Compound	Symmetry	Method	Remark	Result
cubic Rb2MnFeC6N6	No. 225	PBEsol	-	unit cell volume 968.0 Å³; number of formula units Z 4
trigonal PrClF2	No. 164	r²SCAN+rVV10	-	unit cell volume (Z = 2) 144.7 Å³
monoclinic Na2Fe3P2Cl2	No. 15	PBEsol	-	unit cell volume (36 atoms) 622.6 Å³
tetragonal ytterbium ruthenium silicide (YbRu2Si2)	No. 139	PET-OMat-S (machine-learned potential)	-	volume of the unit cell (10 atoms) 163.5 Å³
trigonal Ti-Ta compound TiTa	No. 164	PET-OMAD-S (machine-learned potential)	-	unit-cell volume (4 atoms) 69.84 Å³
hexagonal La-Cu compound LaCu2	No. 191	PET-OMat-S (machine-learned potential)	-	volume of the unit cell 62.13 Å³; number of atoms in the cell 3; volume per atom 20.71 Å³
trigonal InGa2BAs4	No. 156	PET-OMat-S (machine-learned potential)	-	cell volume V 181.1 Å³; number of formula units Z 1
tetragonal scandium silver silicide (ScAgSi2)	No. 129	PET-OMat-S (machine-learned potential)	-	cell volume (Z = 2) 136.4 Å³; volume per atom 17.06 Å³
triclinic Li3AlAs2Mo2O14	No. 2	SevenNet-0+D3(BJ) (machine-learned potential)	-	cell volume V (22 atoms) 248.3 Å³; volume per atom 11.29 Å³
monoclinic lead actinium copper sulfide (PbAcCuS3)	No. 11	r²SCAN+rVV10	-	unit cell volume 299.5 Å³; number of formula units Z 2
hexagonal hafnium tantalum carbide (HfTaC2)	No. 187	optB88-vdW	-	unit cell volume (4 atoms) 55.87 Å³; volume per atom 13.97 Å³
cubic Dy-Pt-Bi compound DyPtBi	No. 216	MACE-MPA-0 (machine-learned potential)	not the ground state	unit-cell volume 303.6 Å³; number of formula units Z 4
tetragonal Zr-Co-Cu compound Zr4CoCu	No. 97	r2SCAN	-	conventional cell volume 223.6 Å³; number of formula units Z 2
TaTiSn2C4	P3m1	r2SCAN	-	unit cell volume (8 atoms) 118.8 Å³
Ga2SnTe4	I422	r²SCAN+rVV10	-	volume of the conventional unit cell (Z = 2) 432.9 Å³; volume per atom 30.92 Å³
rhombohedral MgHg3SeTe3	No. 160	HSE06	-	conventional cell volume (hexagonal axes) 802.3 Å³; number of formula units Z 3
Mo2Co3Si	P63/mmc	PBEsol	-	unit cell volume (Z = 2) 140.5 Å³
tetragonal Ti-Co-Pt compound Ti5Co4Pt	No. 123	SevenNet-0 (machine-learned potential)	-	cell volume (10 atoms) 137.1 Å³; volume per atom 13.71 Å³
trigonal cesium lithium cadmium fluoride (CsLiCdF6)	No. 163	r2SCAN	-	cell volume 326.2 Å³; number of atoms in the cell 18
monoclinic InGa4BP6	No. 8	GFN1-xTB (tight binding)	-	volume of the unit cell 508.4 Å³; number of formula units Z 2
orthorhombic sodium indium antimonide (NaInSb2)	No. 29	r²SCAN+rVV10	-	volume of the unit cell 505.8 Å³; number of formula units Z 4
monoclinic Zn6S5Se	No. 12	r2SCAN	-	unit cell volume (Z = 2) 399.6 Å³
cubic Ag4I3Br	No. 221	GFN1-xTB (tight binding)	-	unit cell volume 224.1 Å³; number of formula units Z 1
rock-salt HfN	Fm-3m	optB88-vdW	-	unit cell volume (8 atoms) 92.72 Å³